According to r2SCAN meta-GGA, DyZn12 (No. 139) has an a-axis plasma energy of 5.1 eV and a c-axis plasma frequency of 7.2 eV.

At the r2SCAN meta-GGA level, rock salt niobium monocarbide (No. 225) shows a plasma frequency of 7.7 eV, a root-mean-square Fermi velocity of 0.85 ×10⁶ m/s, an Allen–Dynes logarithmically averaged phonon energy of 25 meV, a root-mean-square phonon energy ħω_2 weighted by electron–phonon coupling of 37 meV, an EPC constant λ × second moment of the phonon energy ⟨ω²⟩ of 1400 meV² and an energy below which phonons contribute 50% of the EPC constant λ of 20 meV.

At the r2SCAN meta-GGA level, RuPdP (No. 216) shows a plasma frequency of 6.3 eV, a root-mean-square Fermi velocity of 0.77 ×10⁶ m/s, a total DOS at the Fermi level (both spins) of 0.37 per eV per atom, an electron–phonon coupling constant λ of 0.20, an electron-phonon coupling parameter for transport of 0.20 and an energy below which phonons contribute 50% of the transport coupling constant λtr of 20 meV.

According to r2SCAN meta-GGA, Nb6Zn7 (R-3m) has a plasma frequency of 2.3 eV, a root-mean-square Fermi velocity of 0.33 ×10⁶ m/s, an Allen–Dynes logarithmically averaged phonon energy of 19 meV, a root-mean-square phonon energy ħω_2 weighted by electron–phonon coupling of 20 meV, an EPC constant λ × second moment of the phonon energy ⟨ω²⟩ of 87 meV² and an energy below which phonons contribute 50% of the EPC constant λ of 20 meV.

According to r2SCAN meta-GGA, La2RhN3 (Immm) has an a-axis plasma energy of 1.4 eV, a plasma energy ħω_p in the b direction of 6.3 eV and a c-axis plasma frequency of 1.1 eV.

According to r2SCAN meta-GGA, HfNb15 (No. 221) has a plasma frequency of 7.5 eV, a root-mean-square Fermi velocity of 0.52 ×10⁶ m/s, a total DOS at the Fermi level (both spins) of 1.47 per eV per atom, an electron–phonon coupling constant λ of 1.87, an electron-phonon coupling parameter for transport of 1.75 and an energy below which phonons contribute 50% of the transport coupling constant λtr of 14 meV.

At the r2SCAN meta-GGA level, Hf6GaBi2 (No. 189) shows a plasma frequency of 1.8 eV, a root-mean-square Fermi velocity of 0.30 ×10⁶ m/s, a total DOS at the Fermi level (both spins) of 0.31 per eV per atom, an electron–phonon coupling constant λ of 0.17, an electron-phonon coupling parameter for transport of 0.17 and an energy below which phonons contribute 50% of the transport coupling constant λtr of 13 meV.

According to r2SCAN meta-GGA, Y2RhSi3 (P63/mmc) has a plasma frequency of 2.9 eV, a root-mean-square Fermi velocity of 0.48 ×10⁶ m/s, a total DOS at the Fermi level (both spins) of 0.26 per eV per atom, an electron–phonon coupling constant λ of 0.26, an electron-phonon coupling parameter for transport of 0.26 and an energy below which phonons contribute 50% of the transport coupling constant λtr of 20 meV.

At the r2SCAN meta-GGA level, Sc4RhPd3 (No. 123) shows a plasma frequency of 5.9 eV, a root-mean-square Fermi velocity of 0.62 ×10⁶ m/s, an Allen–Dynes logarithmically averaged phonon energy of 12 meV, a root-mean-square phonon energy ħω_2 weighted by electron–phonon coupling of 16 meV, an EPC constant λ × second moment of the phonon energy ⟨ω²⟩ of 87 meV² and an energy below which phonons contribute 50% of the EPC constant λ of 10 meV.

According to r2SCAN meta-GGA, Mg2PdIn (No. 123) has a plasma frequency of 7.1 eV, a root-mean-square Fermi velocity of 1.22 ×10⁶ m/s, an Allen–Dynes logarithmically averaged phonon energy of 12 meV, a root-mean-square phonon energy ħω_2 weighted by electron–phonon coupling of 16 meV, an EPC constant λ × second moment of the phonon energy ⟨ω²⟩ of 69 meV² and an energy below which phonons contribute 50% of the EPC constant λ of 11 meV.

According to r2SCAN meta-GGA, ordered ZrSb0.5P0.5 (No. 194) has a plasma frequency of 2.5 eV, a root-mean-square Fermi velocity of 0.44 ×10⁶ m/s, an Allen–Dynes logarithmically averaged phonon energy of 18 meV, a root-mean-square phonon energy ħω_2 weighted by electron–phonon coupling of 24 meV, an EPC constant λ × second moment of the phonon energy ⟨ω²⟩ of 87 meV² and an energy below which phonons contribute 50% of the EPC constant λ of 20 meV.